{"compound": "MnSnS4", "space_group": "P2/m", "system": "+1.5% shear strain between [010] and [001]", "method": "rVV10", "lowest zone-center optical phonon frequency (negative if imaginary) [cm⁻¹]": 94.35}
{"compound": "Ga2 Sc5 Sn1", "space_group": "#69", "system": "zinc substituting for tin (ZnSn), substitution level 1/4", "method": "r2SCAN+rVV10", "DOS within ~0.4 eV of EF [states/eV per atom]": 0.965}
{"compound": "olivine-type Mg2SiS4", "space_group": "Pnma", "system": "Mg on Si's site, in the growth that favours it most", "method": "r2SCAN with HSE06 band edges", "remark": "further charges may be stable", "formation energy (EF = Eg/2) [eV]": 1.19}
{"compound": "amorphous Co71B23Ta6", "method": "DFT-r2SCAN", "remark": "a learned potential made the glass", "density [g/cc]": 9.231, "energy of formation from the elements [eV per atom]": -0.018}
{"compound": "Ba2 Ca1 O3", "space_group": "#15", "system": "+1.2% [001]/[010] shear strain", "method": "DFT-PBEsol", "lowest zone-center optical phonon frequency (negative if imaginary) [cm⁻¹]": 44.75, "mean electronic dielectric constant ε∞": 4.070, "mean long-wavelength refractive index": 2.017}
{"compound": "Bi1 Rb3 Se3(100) slab", "space_group": "#198", "system": "Se-terminated, with Rb beneath", "method": "r2SCAN+rVV10", "position of filled surface states above the valence band edge [eV]": 0.19, "tensile surface stress τ averaged over in-plane directions [N/m]": 0.2}
{"compound": "ordered Nb3In0.5Ga0.5", "space_group": "#148", "method": "DFT-r2SCAN", "lightness (L*)": 80, "colour parameter a*": 3, "CIELAB b* (+ yellow, − blue)": 2, "CIELAB chroma C*": 4}
{"compound": "Ba1 Ga2 In2", "space_group": "#139", "system": "pressure: 4 GPa", "method": "DFT-r2SCAN", "relative volume change [%]": -6.869}
{"compound": "LaZrIr2Zn", "space_group": "I-4m2", "method": "DFT-r2SCAN", "ΔHf [eV per atom]": -0.8}
{"compound": "Li2ZnSiO4", "space_group": "Pmn21", "method": "DFT-r2SCAN", "optical dielectric constant": 2.86, "ε0 − ε∞": 3.35, "index of refraction (n)": 1.69, "birefringence": 0.067, "below-gap reflectance": 0.066, "electronic polarisability [Å³ per formula unit]": 7.36}
{"compound": "C1 Co2 Fe1 Zn1", "space_group": "#12", "method": "DFT-r2SCAN", "EFG Vzz (Zn) [×10²¹ V/m²]": 1.05, "EFG asymmetry parameter η at the Zn site": 0.06, "magnitude of e²qQ/h at the Zn site [MHz]": 3.10, "highest NQR transition frequency for Zn [MHz]": 0.929, "EFG Vzz (C) [×10²¹ V/m²]": 0.36, "EFG asymmetry parameter η at the C site": 0.73}
{"compound": "C15 DyMn2", "method": "DFT-r2SCAN", "average volume per atom [Å³ per atom]": 20}
{"compound": "As1 Ce1 O1 Se2", "space_group": "#11", "method": "DFT-r2SCAN", "magnitude of e²qQ/h at the O site [MHz]": 0.500, "highest NQR transition frequency for O [MHz]": 0.142}
{"compound": "Al1 Cu1 Sr1 Zn1", "space_group": "#160", "method": "DFT-r2SCAN", "ΔHf [eV per atom]": -0.3}
{"compound": "BaAgO2", "space_group": "P4/mmm", "method": "DFT-r2SCAN", "calculated Eg [eV]": 0.0}
{"compound": "B1 Be2 Cs1 F2 O3", "space_group": "#155", "method": "DFT-r2SCAN", "highest infrared-active longitudinal optical mode frequency [cm⁻¹]": 1380}